DFT results

formula & symmetry & case & functional & remark & result & observed \\
\hline
PdCu3 & I4/mmm & - & N12 & - & basal-plane ρλ 9.345 10⁻¹⁶ Ω m²; ρλ along the c-axis 7.894 10⁻¹⁶ Ω m² & - \\
F₅Ge₂O & No. 12 & hole carriers & r²SCAN+SOC & - & 600 K Seebeck coefficient when doped to 1e+18 carriers per cubic centimeter 775 uV/K; 600 K Seebeck coefficient when doped to 1e+19 carriers per cubic centimeter 576 uV/K; 600 K Seebeck coefficient when doped to 1e+20 carriers per cubic centimeter 377 uV/K; 600 K Seebeck coefficient when doped to 1e+21 carriers per cubic centimeter 175 uV/K & - \\
cubic lanthanum sesquioxide & No. 206 & Cl_{O} & r²SCAN with HSE06 band edges & further charges may be stable & number of unpaired electrons in the +1 charge state 0.00; number of unpaired electrons in the 0 charge state 1 & - \\
InPd₃Sn₄Sr₂ & No. 115 & V_{Sn}⁰ (site 3 of 3), 30-atom simulation cell, with respect to the elemental phases & r²SCAN & - & formation energy E_f 1.13 eV & - \\
a-Si₀.₆₈P₀.₂K₀.₁₂O₁.₉₂ & - & - & r²SCAN+rVV10 & a learned potential made the glass & mass density 2.32 g/cm3 & - \\
Ir₈MgSc₃ & No. 156 & - & r²SCAN & - & volume-normalised absorption cross-section of a small spherical particle in water over 400–700 nm 11 μm²/μm³; volume-normalised absorption cross-section of a small spherical particle in water over 700–1350 nm 3.1 μm²/μm³ & - \\
trigonal MgBr₂(0001)/GaSe(0001) [P6₃/mmc] interface & - & - & r²SCAN+rVV10 & - & ideal work of separation 0.224 J m⁻²; shortest nearest-neighbor distance across the interface 3.94 Å; dipole-induced potential shift at the interface -0.0748 eV & - \\
Ag₂I₄Te(101) & No. 87 & 11.0 Å thick layer & HSE & - & mean nearest-neighbor separation 2.823 Å; height difference between the highest and lowest nuclei in the film 9.561 Å; minimum distance between any two atoms 2.744 Å & - \\
YSc4 & I4/mmm & - & r²SCAN & - & unscreened intraband plasma energy 2.44 eV; lowest principal unscreened plasma frequency 1.48 eV; lowest bulk plasmon energy 12.69 eV; negative of the ratio of the real to the imaginary part of the permittivity at 633 nm 0.20; total solar absorptance of an opaque surface 47 %; luminous transmittance of a 10 nm thick film 37 % & - \\
Ra2As6O11 & P1 & - & r²SCAN & - & mean Ra Bader volume 27.9 Å^3; mean As Bader volume 18.4 Å^3; mean O Bader volume 15.3 Å^3 & - \\
BaFPSr & No. 129 & - & GGA-PBEsol & - & hole effective mass m_h* harmonically averaged over directions 1.188 m_e; second-order elastic constant C11 56.90 GPa; second-order elastic constant C12 4.33 GPa; second-order elastic constant C13 30.76 GPa; second-order elastic constant C33 41.88 GPa & - \\
interface of Al₀.₃₁₂₅Ga₀.₆₈₇₅N with Al₀.₈₇₅Ga₀.₁₂₅N, strained to GaN (0001) & - & - & HSE06+SOC & - & conduction-band edge of Al₀.₈₇₅Ga₀.₁₂₅N above that of Al₀.₃₁₂₅Ga₀.₆₈₇₅N 0.764 eV; theoretical band gap of Al₀.₃₁₂₅Ga₀.₆₈₇₅N 3.795 eV; theoretical band gap of Al₀.₈₇₅Ga₀.₁₂₅N 4.799 eV & - \\
AmBiO₆Ra₂ & No. 12 & - & r²SCAN & One compound that might be among its lowest competing phases, Ra10Bi9AmO30 (structure by analogy, space group P-1, with 50 atoms in its primitive cell), went uncalculated, so the energy above the hull may be too low & hull distance 0.0 meV per atom & - \\
Al₂Ga₄O₉ & No. 165 & - & Boltzmann equation in r²SCAN & - & off-diagonal fraction κ_OD/κ_L at 300 K (BTE, r2SCAN) 6.05 %; ratio of κ_L in the most conductive direction to that in the least conductive at 300 K (Boltzmann transport, r²SCAN) 1.27; smallest principal value of the lattice thermal conductivity tensor at 300 K from the Boltzmann transport equation with r²SCAN 11.34 W/m-K; average frequency-normalised phonon linewidth at 300 K (Boltzmann transport, r2SCAN) 1.55 %; average lattice thermal conductivity at 300 K from the Boltzmann transport equation with r2SCAN 12.38 W/m-K; average lattice thermal conductivity at 300 K for a grain size of 20 nm (r2SCAN) 4 W/m-K & - \\
BiScS3 & P21/m & - & r²SCAN+SOC & The undoped crystal's own electrons and holes change the coefficient by 10 μV/K or more up to 10¹⁸ per cm³ at 900 K, and the second set's often at heavier doping and lower temperature too. Those values hang on the gap, and on giving electrons and holes the same relaxation time. r2SCAN usually makes a gap too narrow. HSE06 gives these bands a gap of 1.39 eV & intrinsic thermopower along the most conductive direction at 600 K 69 uV/K; intrinsic thermopower along the most conductive direction at 900 K 4 uV/K; intrinsic Seebeck coefficient along the second most conductive axis at 600 K -261 uV/K; intrinsic Seebeck coefficient along the second most conductive axis at 900 K -151 uV/K; zero-doping Seebeck coefficient at 600 K in the third most conductive principal direction 962 uV/K; zero-doping Seebeck coefficient at 900 K in the third most conductive principal direction 701 uV/K & - \\
GaCr3Te6 & P3m1 & - & HSE & - & theoretical bandgap 0.00 eV & - \\
α-dizirconium oxide phosphate & - & hole carriers & r²SCAN+SOC & - & maximum power factor divided by relaxation time at 300 K 10 ×10¹⁰ W/(m K² s); maximum power factor divided by relaxation time at 600 K 18 ×10¹⁰ W/(m K² s); maximum power factor divided by relaxation time at 900 K 21 ×10¹⁰ W/(m K² s) & - \\
P₂Si₂Ti₅(001) & No. 64 & outermost layer 2 Ti, subsurface Si & r²SCAN & - & direction-averaged surface stress (tensile positive) 0.4 N/m & - \\
ZnO & I4/m & (110) surface, 11.6 Å film & HSE & - & theoretical smallest valence-to-conduction band gap at the same k-point 3.039 eV & bulk ZnO (P63mc): band gap 3.2 eV (300 K) \\
Al₂Ga₅Zn₄ & No. 12 & - & r²SCAN & - & formation energy per atom 0.10 eV/atom & - \\
K5NaH6 & C2/m & - & HSE & - & theoretical direct gap E_g^dir 4.33 eV; theoretical band-gap energy (incl. SOC) 4.30 eV & - \\
Al₁₂Mn₇ & No. 2 & - & r²SCAN & metallic, and in good metals electrons carry most of the heat & Pugh's ratio B/G 1.23; P-wave velocity V_P 6.85 km/s; transverse sound velocity 4.28 km/s; average speed of sound 4.72 km/s; θ_D 575 K; glass limit of κ_lat 1.4 W/m-K & - \\
scheelite-type BaWO4 & I41/a & on the r2SCAN structure & CAM-B3LYP & - & theoretical direct gap E_g^dir 9.60 eV & - \\
Ba3CdSb2O9 & P-3m1 & - & HSE & - & theoretical bandgap 1.94 eV & - \\
Hf₂PtV₃ & No. 166 & - & PET-OMat-S (machine-learned potential) & - & lowest zone-center optical phonon frequency (negative if imaginary) 110.2 cm-1 & - \\
Ba₃O₉PdTe₂ & No. 164 & - & r²SCAN & - & shear modulus G 59.7 GPa; Young's modulus E 154 GPa; Poisson's ratio σ 0.29; ρ 6.86 g/cm3; hydrostatic bulk modulus 125 GPa; A_U 0.02 & - \\
GaNbO₆Sr₂ & No. 87 & Fe_{Nb} & r²SCAN with HSE06 band edges & further charges may be stable & number of unpaired electrons in the +1 charge state 4; number of unpaired electrons in the 0 charge state 3; number of unpaired electrons in the -1 charge state 4; number of unpaired electrons in the -2 charge state 5; number of unpaired electrons in the -3 charge state 4 & - \\
CCrFe₂Sn & No. 123 & (001) plane strained biaxially by -2% & MGGAC & - & near-Fermi-level density of states (DOS, window half-width ≈ 0.2 eV) 0.632 states/eV per atom; spin polarization P close to the Fermi level -37.91 %; highest spin magnetic moment among all atomic sites 2.197 Bohr magnetons & - \\
BaP₂Sn₂ & No. 166 & - & r²SCAN+rVV10 & - & depth of the monolayer conduction band minimum below the vacuum level 3.84 eV; layer height h from lowest to highest nucleus 6.99 Å; lattice strain on going from bulk to free-standing monolayer -2.6 %; centre-to-centre layer separation in the crystal 9.08 Å; d_min (interlayer, atom to atom) 3.34 Å & - \\
Ni₃W & No. 59 & - & r²SCAN & - & W 5d electron count per atom (filled states) 5.1; tungsten 5d band centre (filled states only, Fermi level at zero) -3.65 eV; Ni 3d electron count per atom (filled states) 8.8; nickel 3d band centre (filled states only, Fermi level at zero) -2.48 eV & - \\
MgSe₂Sn & No. 59 & - & rev-vdW-DF2 & doubtful & E_onset (α = 10 μm⁻¹) 1.158 eV; extinction coefficient κ (λ = 589 nm) 2.632 & - \\
InScTe₂ & No. 166 & - & r²SCAN+rVV10 & - & bulk modulus B 37 GPa & - \\